DFT results

TaW₂B₄ in Immm; r2SCAN meta-GGA; maximum distance from B to its first-shell neighbors 1.824 Å
TaRh2B4 in Immm; r2SCAN meta-GGA; maximum distance from B to its first-shell neighbors 1.844 Å